First-principles data

Within DFT (PBEsol), tetragonal Pt3PdNi4 (P4mm) (remark: without LO-TO splitting) is found to have a highest Γ-point phonon frequency of 261 cm^-1.
cubic GaN(110) with a ScSb(100) overlayer was studied in r²SCAN+rVV10 (remark: this method failed a lab check: work of separation), where its W_sep equals 1.08 J m⁻².
monoclinic NdWO4Cl (C2/m) was studied in r2SCAN meta-GGA (remark: 4f levels left out), where its energy above the convex hull equals 0.0 meV/atom, its crystal density equals 5.37 g cm⁻³ and its formation energy with SOC equals -2.802 eV per atom.
Within r2SCAN meta-GGA, orthorhombic FeCo2B(011) surface (Pnma) is found to have a surface energy of 2.7 J m⁻².
monoclinic CdHgSe2 (Cm) was studied in PET-MAD-S 1.6+D3(BJ) (machine-learned potential), where its mean atomic volume equals 29 A^3/atom.
Within r²SCAN+rVV10, triclinic C11H11ClN2O6S (P-1) is found to have a ΔEf of -0.2 eV per atom.
A neutral F vacancy in SrAgTeF (P4/nmm) (F-rich) was studied in r2SCAN meta-GGA, where its ΔEf equals 6.6 eV.
Within r²SCAN+rVV10 with HSE06 band edges, N at the Se position (NSe) in tetragonal BaSe3 (P-421m) (2c site (0, 0.5, 0.17)) is found to have a N_unpaired (q = +1) of 0.00, a N_unpaired (q = 0) of 1 and a N_unpaired (q = -1) of 0.00.
Within r2SCAN meta-GGA, tetragonal GaGeV8S16 (P-4m2) is found to have a modulus of rigidity (G) of 48.0 GPa, a Young modulus of 118 GPa, a ν of 0.23, a crystal density of 3.81 g cm⁻³, a B of 71.7 GPa and an elastic anisotropy (universal index) of 0.11.
Ra4Mo3O10 (Immm) was studied in r²SCAN+U, where its DOS at EF with SOC equals 0.22 per eV per atom.
Within AM05, cubic Sr2ZrTaO6 (Fm-3m) (same cell size and shape as Ba2ZrTaO6) is found to have an electronic density of states near the Fermi level (within about 0.2 eV) of 0.202 states/eV per atom.
hexagonal YPtSn (P-62m) was studied in r2SCAN meta-GGA, where its unscreened plasma frequency equals 2.9 eV, its Fermi velocity vF (rms) equals 0.49 ×10⁶ m/s, its D(EF) including both spins equals 0.30 per eV per atom, its λe-ph equals 0.20, its transport electron-phonon coupling constant equals 0.23 and its phonon energy at 50% of the integrated transport EPC strength λtr equals 11 meV.
Cl at the O position (ClO) in krieselite (Al2GeO4F2) (growth environment most conducive to this defect, lattice site 4c (0.03, 0.25, 0.28)) was studied in r²SCAN with HSE06 band edges, where its defect formation energy of the +1 charge state for EF at the valence band edge equals -0.90 eV, its defect formation energy of the 0 charge state for EF at the valence band edge equals 3.73 eV and its defect formation energy of the -1 charge state for EF at the valence band edge equals 8.86 eV.
Within an optimally tuned hybrid (PBE-based), orthorhombic Al4SbAs3 (Pmn21) is found to have a tuned fraction of short-range exact exchange of 29.0 % and a quadratic spread of the Wannier function used to tune the functional of 3.20 Å².
Within r²SCAN + spin-orbit coupling, free holes in usovite (Ba2CaMgAl2F14) (remark: The holes are so heavy that they may hop rather than move in bands, which the calculation assumes) is found to have a maximum PF/τ at 300 K of 7.2 ×10¹⁰ W/(m K² s), a maximum PF/τ at 600 K of 6.9 ×10¹⁰ W/(m K² s) and a maximum PF/τ at 900 K of 5.8 ×10¹⁰ W/(m K² s).
Within HSE06+D3(BJ), an isolated sheet of Ta2CSeTe (remark: doubtful: it includes the strain energy of another functional's geometry) is found to have a ΔEf of -0.6 eV per atom.
Heusler TiRu2Sn (Fm-3m) was studied in r²SCAN+SOC (remark: doubtful: the gap is so narrow that the bands may be crossed or inverted), where its calculated Eg (direct) equals 0.225 eV.
rhombohedral NbHTeS (R3m) was studied in r²SCAN+rVV10, where its density-of-states mass of conduction electrons equals 2.0 mₑ, its Nc at 300 K equals 6.9e+19 cm^-3, its energy separation between the two lowest conduction bands equals 0.93 eV, its effective mass of holes equals 0.68 mₑ, its valence band DOS mass equals 2.4 mₑ and its NV (300 K) equals 9.2e+19 cm^-3.
Within r²SCAN+rVV10, orthorhombic Cd2SnAs4 (Pnma) (evaluated at temperature T = 300 K) is found to have a 100 × F_cubic/F_harmonic at classical thermal displacements of 19, a percentage contribution of four-phonon processes to the scattering of heat-carrying phonons of 14 and a 100 × κC/(κP + κC) of 5.
Within DFT-LDA, monoclinic Ca4O3F2(001) surface (C2/m) (film thickness 14.3 Å) is found to have an E_vac − E_VBM of 5.7 eV.
Within SevenNet-0 (machine-learned potential), rhombohedral Zn5S2Se3 (R-3m) is found to have a lowest zone-center optical phonon frequency (negative if imaginary) of -70.16 cm^-1.
Within r²SCAN+rVV10 shifted to the HSE06 gap, rhombohedral Cs3Tl2Cl9 (R-3c) is found to have a refractive index at 589 nm (E ⊥ c) of 1.93 and a n (E ∥ c, λ = 589 nm) of 1.87.
hexagonal ScCu2In3 (P6/mmm) was studied in DFT-LDA (remark: doubtful: it includes the strain energy of another functional's geometry), where its ΔEf equals 0.0 eV per atom.
orthorhombic TiMn6Al5 (Immm) was studied in r2SCAN meta-GGA, where its modulus of rigidity (G) equals 57 GPa.